{"compound": "TlICl2", "space_group": "P63/mmc", "method": "r2SCAN+SOC", "VB spin splitting [meV]": 0.00, "linear spin-splitting coefficient for holes [eV Å]": 0.00, "conduction band spin-splitting energy [meV]": 0.00, "coefficient α of the linear-in-k spin splitting in the conduction band [eV Å]": 0.00}
{"compound": "CuPO4", "space_group": "C2/c, No. 15", "method": "r2SCAN+SOC", "VB spin splitting [meV]": 0.00, "linear spin-splitting coefficient for holes [eV Å]": 0.00, "conduction band spin-splitting energy [meV]": 0.00, "coefficient α of the linear-in-k spin splitting in the conduction band [eV Å]": 0.00}
{"compound": "SnZn3S2F6", "space_group": "P-3m1, No. 164", "method": "r2SCAN+SOC", "VB spin splitting [meV]": 0.00, "linear spin-splitting coefficient for holes [eV Å]": 0.00, "conduction band spin-splitting energy [meV]": 0.00, "coefficient α of the linear-in-k spin splitting in the conduction band [eV Å]": 0.00}
{"compound": "PtK2TeS", "space_group": "Imm2, No. 44", "method": "r2SCAN+SOC", "VB spin splitting [meV]": 30, "linear spin-splitting coefficient for holes [eV Å]": 0.12, "conduction band spin-splitting energy [meV]": 150}
{"compound": "ZrSbP3O12", "space_group": "R3c, No. 161", "method": "r2SCAN+SOC", "VB spin splitting [meV]": 0.00, "conduction band spin-splitting energy [meV]": 0.00}
{"compound": "osarsite (OsAsS)", "space_group": "P21/c, No. 14", "method": "r2SCAN+SOC", "VB spin splitting [meV]": 0.00, "linear spin-splitting coefficient for holes [eV Å]": 0.00, "conduction band spin-splitting energy [meV]": 0.00, "coefficient α of the linear-in-k spin splitting in the conduction band [eV Å]": 0.00}
{"compound": "Ba2(BO3)I", "space_group": "P-3m1", "method": "r2SCAN+SOC", "VB spin splitting [meV]": 0.00, "linear spin-splitting coefficient for holes [eV Å]": 0.00, "conduction band spin-splitting energy [meV]": 0.00, "coefficient α of the linear-in-k spin splitting in the conduction band [eV Å]": 0.00}
{"compound": "Rb3La2YSe6", "space_group": "C2/m", "method": "r2SCAN+SOC", "VB spin splitting [meV]": 0.00, "linear spin-splitting coefficient for holes [eV Å]": 0.00, "conduction band spin-splitting energy [meV]": 0.00, "coefficient α of the linear-in-k spin splitting in the conduction band [eV Å]": 0.00}
{"compound": "Tl5FrCl6", "space_group": "C2/m, No. 12", "method": "r2SCAN+SOC", "VB spin splitting [meV]": 0.00, "linear spin-splitting coefficient for holes [eV Å]": 0.00, "conduction band spin-splitting energy [meV]": 0.00, "coefficient α of the linear-in-k spin splitting in the conduction band [eV Å]": 0.00}
{"compound": "AlPS4", "space_group": "C2/m, No. 12", "method": "r2SCAN+SOC", "VB spin splitting [meV]": 0.00, "linear spin-splitting coefficient for holes [eV Å]": 0.00, "conduction band spin-splitting energy [meV]": 0.00, "coefficient α of the linear-in-k spin splitting in the conduction band [eV Å]": 0.00}
{"compound": "Ni4Ti2ZrSb4", "space_group": "I-42m, No. 121", "method": "r2SCAN+SOC", "VB spin splitting [meV]": 0.00, "conduction band spin-splitting energy [meV]": 0.00}
{"compound": "CsZnPdF5", "space_group": "Imma", "method": "r2SCAN+SOC", "VB spin splitting [meV]": 0.00, "linear spin-splitting coefficient for holes [eV Å]": 0.00, "conduction band spin-splitting energy [meV]": 0.00, "coefficient α of the linear-in-k spin splitting in the conduction band [eV Å]": 0.00}
{"compound": "AlOF", "space_group": "Pnma, No. 62", "method": "r2SCAN+SOC", "VB spin splitting [meV]": 0.00, "linear spin-splitting coefficient for holes [eV Å]": 0.00, "conduction band spin-splitting energy [meV]": 0.00, "coefficient α of the linear-in-k spin splitting in the conduction band [eV Å]": 0.00}
{"compound": "K2(H6TeO6)(NO3)2·2H2O", "space_group": "P21/c, No. 14", "method": "r2SCAN+SOC", "VB spin splitting [meV]": 0.00, "linear spin-splitting coefficient for holes [eV Å]": 0.00, "conduction band spin-splitting energy [meV]": 0.00, "coefficient α of the linear-in-k spin splitting in the conduction band [eV Å]": 0.00}
{"compound": "C15H12ClN5O", "space_group": "P21, No. 4", "method": "r2SCAN+SOC", "VB spin splitting [meV]": 0.00, "conduction band spin-splitting energy [meV]": 0.00}
{"compound": "Sr2Sb3", "space_group": "P21/c, No. 14", "method": "r2SCAN+SOC", "VB spin splitting [meV]": 0.00, "linear spin-splitting coefficient for holes [eV Å]": 0.00, "conduction band spin-splitting energy [meV]": 0.00, "coefficient α of the linear-in-k spin splitting in the conduction band [eV Å]": 0.00}